| Formula | Symmetry | Method | Result |
|---|---|---|---|
| orthorhombic LiYLuF₇ | Amm2 | PBEsol | unit cell volume 326.6 Å³; number of formula units Z 2 |
| tetragonal WIr₄Al₃ | P4/mmm | HSE06 | volume of the conventional unit cell (8 atoms) 108.9 Å³ |